rock-salt AgCl (Fm-3m) by PET-OMat-S (machine-learned potential) -> cell volume V 175.9 Å³, number of formula units Z 4
HfWB (P3m1) by r2SCAN meta-GGA -> cell volume V 44.05 Å³, number of formula units Z 1
C6H7N3O3 (P2_1/c, No. 14) by rVV10 -> cell volume V (76 atoms) 680.1 Å³
NSc3Te3 (P2_1/c, No. 14) by r2SCAN meta-GGA -> cell volume V 680.1 Å³, number of formula units Z 4
C15H13NO5S (P-1, No. 2) by r2SCAN+rVV10 -> cell volume V 673.4 Å³, number of atoms in the cell 70, volume per atom 9.620 Å³
Se3Si5Zr4 (P4mm, No. 99) by r2SCAN meta-GGA -> cell volume V 221.6 Å³, number of atoms in the cell 12
HfS4Zr (P4/nbm, No. 125) by DFT (PBE) -> cell volume V 247.4 Å³, number of formula units Z 2
NaSrMoN3 (Cc) by BEEF-vdW -> cell volume V (Z = 4) 423.8 Å³, volume per atom 17.66 Å³
Pt4InSn12 (Im-3) by r2SCAN meta-GGA -> cell volume V (Z = 2) 856.1 Å³
HNaO6P2 (R32, No. 155) by PBE+D3(BJ) -> cell volume V (hexagonal axes, 30 atoms) 220.5 Å³
CuHfPtZr (Amm2, No. 38) by r2SCAN meta-GGA -> cell volume V (Z = 2) 145.4 Å³
lithium metaaluminate (Aem2, No. 39) by r2SCAN meta-GGA -> cell volume V 324.1 Å³, number of formula units Z 8, volume per atom 10.13 Å³